Calculated properties

Meep, on r2SCAN run on TiW3Si8 (space group P4/mmm) finished: wire-grid extinction ratio at 365 nm = 48.1 dB, wire-grid transmittance at 365 nm = 57 %